Calculated properties

Within r2SCAN meta-GGA, tetragonal YLa2Si2 in #127 is found to have a saturation magnetization of 0.051 T and an electron spin polarisation at ε_F of 9 %.

rhombohedral Cr4MnTe8 in #166 was studied in r2SCAN+rVV10, where its saturation magnetization equals 0.54 T and its electron spin polarisation at ε_F equals 37 %.